Calculated properties

formula & symmetry & case & theory & E_vac − E_VBM [eV] \\
\hline
Ca2CoWO6 & P21/c & (001) surface, ending in Ca2O2 over 2 O, from the bulk band edges & r2SCAN+U & 4.3 \\